Computed values

Within PET-OMAD-S (machine-learned potential), Mg3Cd3S4Se2 (P3m1) is found to have an energy of formation of -0.97 eV/atom.

Within r2SCAN meta-GGA, Fe6AlSn (P4/mmm) is found to have a net moment of 1.90 μB/atom.